| compound | space group | functional | CIE 1976 lightness | CIELAB a* | b* coordinate in CIELAB colour space | chroma (C*ab) |
|---|---|---|---|---|---|---|
| Cu5AgAl6 | No. 10 | r2SCAN | 88 | 0.00 | -2 | 2 |
| Sc6AsTe3Se2 | No. 12 | r2SCAN | 57 | 6 | 0.00 | 6 |
| Y3Mg3Cu2Ag | No. 189 | r2SCAN | 85 | -2 | 10 | 10 |
| Hf4RhAl | No. 97 | r2SCAN | 79 | 2 | 5 | 5 |
| ZrMn2Ga5 | No. 139 | r2SCAN | 80 | 0.00 | 2 | 2 |
| Cs2NaGeSb2 | No. 72 | r2SCAN+rVV10 | 64 | -1 | -2 | 3 |
| PdPt7Bi2P2 | I4/mmm | r2SCAN | 82 | 2 | 2 | 3 |
| ScZr2TaO | No. 123 | r2SCAN | 81 | -1 | 2 | 3 |
| InSn4 | No. 71 | r2SCAN | 94 | -1 | -1 | 1 |
| FeIr4Zn2Ge | No. 123 | r2SCAN | 77 | 0.00 | 0.00 | 0.00 |
| Ti3Mn2Ag | No. 123 | r2SCAN | 81 | -3 | 0.00 | 3 |
| YPt2Al5 | Immm | r2SCAN | 82 | -1 | -2 | 2 |
| ZrTiPdCu | P4mm | r2SCAN | 82 | -5 | 5 | 7 |
| Rh6AuGa5 | Cmmm | r2SCAN | 76 | 0.00 | 0.00 | 0.00 |
| Y2Co2Ag | No. 127 | r2SCAN | 78 | 0.00 | 0.00 | 0.00 |
| La4Pt | No. 87 | r2SCAN | 84 | -1 | 5 | 5 |